DFT results

* AsO4Sc (P21/c): SevenNet-l3i5 (machine-learned potential) volume of the conventional unit cell 129.0 Å³, number of formula units Z 2, volume per atom 10.75 Å³
* NiInSn2 (P-6m2): DFT-LDA volume of the unit cell (8 atoms) 171.8 Å³
* O5S2Sm2Zr2 (I4/mmm): r²SCAN conventional cell volume (Z = 2) 376.9 Å³
* AsB2Bi (P-4m2): PET-OMAD-S (machine-learned potential) unit-cell volume (Z = 1) 66.54 Å³, volume per atom 16.63 Å³
* BaTe3 (P-421m): HSEsol unit cell volume (Z = 2) 271.1 Å³
* InSSbTe2 (R3m): PBEsol+D3(BJ) cell volume (hexagonal axes) 392.6 Å³, number of atoms in the cell 15
* full-Heusler GeRu2Ti: MS-PBEl volume of the conventional unit cell (Z = 4) 220.3 Å³
* CdCoNiPb (F-43m): GGA-PBEsol volume of the conventional unit cell 247.5 Å³, number of atoms in the cell 16, volume per atom 15.47 Å³
* Co2Ge3Si (Aem2): GGA-PBEsol cell volume 325.7 Å³, number of formula units Z 4
* Na2NiTiO4 (Pmma): r2SCAN+U unit cell volume 168.2 Å³, number of formula units Z 2, volume per atom 10.51 Å³
* EuMg (Pm-3m): PET-OMat-S (machine-learned potential) conventional cell volume (Z = 1) 64.02 Å³
* Ag3CuO4 (Fmmm): r²SCAN unit cell volume 434.6 Å³, number of atoms in the cell 32, volume per atom 13.58 Å³
* RaTe (P63/mmc): r2SCAN+rVV10 unit cell volume 230.3 Å³, number of formula units Z 2
* LiNaO4Sb2 (Pc): GGA-PBE cell volume 305.6 Å³, number of formula units Z 2
* BaBiCaF (P4/nmm): HSE volume of the conventional unit cell (8 atoms) 246.4 Å³
* AlRu7 (Fmm2): r²SCAN cell volume V 433.7 Å³, number of atoms in the cell 32
* MgPb3S3Se (Amm2): SevenNet-0 (machine-learned potential) unit cell volume (16 atoms) 409.3 Å³, volume per atom 25.58 Å³
* In6Ga2Te3Se5 (Pm): MACE-MPA-0+D3(BJ) (machine-learned potential) unit cell volume 487.8 Å³, number of formula units Z 1
* 3C-SiC (F-43m): PBE+D3(BJ) cell volume V (Z = 4) 82.25 Å³
* FeF4 (I-42m): rVV10 (remark: doubtful: two programs disagree under rVV10) cell volume V (10 atoms) 132.9 Å³
* Sr2FeTaO6 (Fm-3m): SCAN unit-cell volume 500.5 Å³, number of atoms in the cell 40
* Al4CuPt2 (I4/mmm): HSE cell volume V 210.6 Å³, number of formula units Z 2
* Hf3N2S3 (P-62m): PET-OMAD-S (machine-learned potential) unit-cell volume (8 atoms) 122.7 Å³
* LiGaF4 (C2221): r²SCAN unit-cell volume (Z = 4) 277.4 Å³
* O3Sr2V (P-3m1): HSE (remark: not the ground state) unit cell volume (Z = 1) 85.39 Å³, volume per atom 14.23 Å³
* Au5NiSn6 (R-3): GGA-PBEsol cell volume V (hexagonal axes, 36 atoms) 773.9 Å³
* rhombohedral Al4C3: MACE-MPA-0+D3(BJ) (machine-learned potential) volume of the conventional unit cell (hexagonal axes, Z = 3) 239.2 Å³
* NiCoAs2S2 (P21): r²SCAN cell volume (Z = 2) 178.7 Å³, volume per atom 14.89 Å³
* TiMoZn6 (P4/mmm): r²SCAN unit cell volume (8 atoms) 113.8 Å³
* AgBiTe2 (R-3m): r2SCAN+rVV10 unit cell volume (hexagonal axes, Z = 3) 348.4 Å³
* Ni5AlAs2 (Immm): r²SCAN volume of the conventional unit cell (16 atoms) 201.1 Å³
* LiCl (P63mc): r²SCAN volume of the unit cell 81.04 Å³, number of atoms in the cell 4, volume per atom 20.26 Å³